Simulation summary

formula & symmetry & case & theory & result \\
\hline
Sr$_{2}$Pd$_{3}$Bi$_{4}$ & #69 & - & r2SCAN+rVV10 & calculated band gap in the presence of spin-orbit coupling 0.00 eV \\
Cd$_{x}$Zn$_{1-x}$Se (x = 0.886) & #186 & random alloy & HSE06 & calculated band gap in the presence of spin-orbit coupling 1.53 eV; calculated band gap bowing parameter 0.38 eV \\
Mn$_{2}$SnS$_{4}$ & #227 & - & r²SCAN & calculated band gap in the presence of spin-orbit coupling 0.00 eV \\
AcRuGeN & #129 & - & HSE06 & calculated band gap in the presence of spin-orbit coupling 0.00 eV \\
CuZn$_{23}$Mo$_{7}$TcN$_{32}$ & #1 & - & r2SCANh & calculated band gap in the presence of spin-orbit coupling 1.63 eV; D$_{calc}$ 6.00 g/cc; energy above the lowest-energy combination of other phases 19 meV atom⁻¹ \\
BaAu$_{3}$As$_{3}$ & #223 & - & HSE06 & calculated band gap in the presence of spin-orbit coupling 0.00 eV \\
Sr2AgAuSb2 & P-6m2 & - & HSE06 & calculated band gap in the presence of spin-orbit coupling 0.00 eV \\
Tl$_{3}$Cu$_{2}$Br$_{7}$ & #139 & - & r2SCAN+rVV10 & calculated band gap in the presence of spin-orbit coupling 0.00 eV \\
LiMg$_{6}$InTe$_{8}$ & #44 & - & HSE06 & calculated band gap in the presence of spin-orbit coupling 1.46 eV \\
Rb$_{4}$CaZn$_{3}$F$_{12}$ & #229 & - & HSE06 & calculated band gap in the presence of spin-orbit coupling 6.96 eV \\
LaNi$_{2}$Pt & #166 & - & r²SCAN & calculated band gap in the presence of spin-orbit coupling 0.00 eV \\
Sc3PtIn2 & Cmmm & - & r²SCAN & calculated band gap in the presence of spin-orbit coupling 0.00 eV \\
Pt$_{7}$InGe$_{2}$Bi$_{2}$ & #139 & - & r²SCAN & calculated band gap in the presence of spin-orbit coupling 0.00 eV \\
Ca$_{2}$SnN$_{2}$ & #64 & - & HSE06 & calculated band gap in the presence of spin-orbit coupling 0.00 eV \\
B$_{x}$Ga$_{1-x}$As (x = 0.927) & #216 & random alloy & HSE06 & calculated band gap in the presence of spin-orbit coupling 1.67 eV; calculated band gap bowing parameter 1.42 eV; bowing parameter b (with SOC) 1.51 eV \\
Co$_{2}$Ni$_{9}$Ir & #123 & - & r²SCAN & calculated band gap in the presence of spin-orbit coupling 0.00 eV \\
MgAuAs & #186 & - & HSE06 & calculated band gap in the presence of spin-orbit coupling 0.00 eV \\
In$_{x}$Al$_{1-x}$Sb (x = 0.378) & #216 & random alloy & HSE06 & calculated band gap in the presence of spin-orbit coupling 1.32 eV; calculated band gap bowing parameter 0.24 eV \\
In$_{x}$Al$_{1-x}$N (x = 0.25) & #186 & random alloy & HSE06 & calculated band gap in the presence of spin-orbit coupling 3.60 eV; calculated band gap bowing parameter 4.08 eV \\
Y$_{5}$Sb$_{4}$As & #139 & - & HSE06 & calculated band gap in the presence of spin-orbit coupling 0.00 eV \\
YTe$_{5}$ & #63 & - & r2SCAN+rVV10 & calculated band gap in the presence of spin-orbit coupling 0.00 eV \\
ThPdPH & #187 & - & HSE06 & calculated band gap in the presence of spin-orbit coupling 0.00 eV \\
Sn(Se$_{1-x}$Te$_{x}$)$_{2}$ (x = 0.0555) & #164 & random alloy & HSE06 & calculated band gap in the presence of spin-orbit coupling 1.08 eV; calculated minimum direct band gap over the sampled k-points 1.81 eV \\
Ni$_{4}$PtCu$_{4}$ & #139 & - & r²SCAN & calculated band gap in the presence of spin-orbit coupling 0.00 eV \\